Calculated properties

| crystal | symmetry | theory | result |
|---|---|---|---|
| cubic Ca$_{2}$NH | Fd$\bar{3}$m | r²SCAN | volume of the unit cell 1018 Å³; number of formula units Z 16 |
| Cu3Au7Al2 | P-1 | r²SCAN | unit cell volume 193.2 Å³; number of atoms in the cell 12 |
| monoclinic Sn$_{4}$Ge$_{3}$Si$_{5}$ | Cm | PET-OMAD-S (machine-learned potential) | unit cell volume (Z = 2) 656.8 Å³ |
| zinc blende GaN | F$\bar{4}$3m | r2SCAN+rVV10 | unit-cell volume 90.92 Å³; number of formula units Z 4 |
| rhombohedral AlCu | R$\bar{3}$m | LDA | unit cell volume (hexagonal axes, 6 atoms) 77.31 Å³ |
| orthorhombic WCr$_{5}$ | Cmmm | GGA-PBEsol | cell volume V (Z = 2) 143.8 Å³ |
| monoclinic As$_{2}$Se$_{2}$S | C2/m | r2SCAN+rVV10 | unit cell volume 474.2 Å³; number of formula units Z 4; volume per atom 23.71 Å³ |
| cubic Cs | Fm$\bar{3}$m | GGA-PBEsol | conventional cell volume (4 atoms) 438.2 Å³ |
| tetragonal Pb$_{2}$FeNbO$_{6}$ | P4/mmm | LDA | unit cell volume 120.2 Å³; number of atoms in the cell 10 |
| cubic LiScAuAl | F$\bar{4}$3m | GGA-PBEsol | unit cell volume 258.0 Å³; number of formula units Z 4 |
| NbRh2Al3 | P4/mmm | HSE | unit cell volume (Z = 1) 85.28 Å³ |
| blue vitriol (CuSO$_{4}$·5H$_{2}$O) | - | optB88-vdW | unit cell volume 360.8 Å³; number of atoms in the cell 42 |
| L12 TiZn$_{3}$ | - | PET-OMat-S (machine-learned potential) | cell volume 60.21 Å³; number of atoms in the cell 4 |
| rhombohedral Ta$_{5}$C$_{3}$As$_{2}$ | R$\bar{3}$m | HSE | cell volume V (hexagonal axes, Z = 3) 400.4 Å³ |
| hcp Cu | - | GGA-PBEsol | unit-cell volume (2 atoms) 22.65 Å³ |
| tetragonal Ni$_{14}$GaGe | P4/mmm | r²SCAN | unit cell volume (Z = 1) 173.1 Å³ |